Simulation summary

When tetragonal GaBAs2 (P-4m2, no. 115) is calculated with HSE06, the calculated direct band gap is 1.338 eV.
When tetragonal cadmium beryllium selenide Cd2BeSe3 (I-4m2, no. 119) is calculated with PBEsol, the calculated direct band gap is 1.024 eV.